We ran r2SCAN on SrMg2Zn2Si2 in R-3m, no. 166 and found that its average imaginary part of the interband relative permittivity (800–2500 nm) is 20. We ran rSCAN on the Vac_{Hf}⁰ defect in HfRhSi in Pnma, no. 62 (24-atom cell) and found that its DOS within ~0.4 eV of E_F is 0.557 states/eV per atom. We ran r2SCAN+rVV10 on K4GaCl5 in I4/m, no. 87 and found that its density of states effective mass for electrons is 6.2 m0, its effective conduction band density of states (300 K) is 3.9e+20 per cm³, its gap to the next-higher conduction band is 0.53 eV, its hole effective mass is 1.2 m0, its hole density-of-states effective mass is 4.9 m0 and its N_V (300 K) is 2.8e+20 per cm³. When amorphous 39TiO2–37HfO2–24ZrO2 (mol%) is calculated with r2SCAN+rVV10 (remark: a learned potential made the glass), the constant-volume specific heat (harmonic approximation, 500 K) is 0.478 kJ/(kg K) and the constant-volume specific heat (harmonic approximation, 600 K) is 0.495 kJ/(kg K). When Y2Al2GeSi in Amm2 is calculated with r2SCAN, the C11 is 201 GPa, the C12 is 34.2 GPa, the C13 is 40.0 GPa, the C22 is 182 GPa, the C23 is 60.6 GPa and the C33 is 163 GPa. We ran HSE06 + spin-orbit coupling on electrons in SrScO(AsO4) in C2/c, no. 15 and found that its thermopower S with 1e+18 carriers/cm³ at 900 K is -545 uV/K, its thermopower S with 1e+19 carriers/cm³ at 900 K is -349 uV/K and its thermopower S with 1e+20 carriers/cm³ at 900 K is -166 uV/K. We ran r2SCAN on Hf4NbN5 in I4/m, no. 87 and found that its V_zz at the Hf nucleus is -3.75 ×10²¹ V/m², its Hf quadrupolar asymmetry parameter η_Q is 0.82, its magnitude of the Hf quadrupole coupling constant is 306 MHz, its highest ν_NQR(Hf) is 60.8 MHz, its V_zz at the Nb nucleus is -0.27 ×10²¹ V/m² and its Nb quadrupolar asymmetry parameter η_Q is 0.00. We ran r2SCAN on the (210) surface of HfTi3N4 in Pm-3m (ending in TiN (out of HfTiN2) over Ti2N2) and found that its E_vac − E_F is 2.86 eV. We ran r2SCAN+rVV10 on BaWS4 in P2_1/c, no. 14 and found that its formation energy is -1.26 eV/atom. We ran r2SCAN on MnAsSe in Pmn2_1, no. 31 and found that its net spin moment is 0.00 μB per atom. We ran r2SCAN+rVV10 on PtO2(O2) in C2/m and found that its average QTAIM charge of Pt is 1.59 e and its average QTAIM charge of O is -0.40 e. We ran r2SCAN+U on FeAl2O4 in I41/amd and found that its bulk modulus B is 206 GPa. When FeAl2O4 (hercinite, Fd-3m) is measured, the bulk modulus is 210.3 GPa (adiabatic).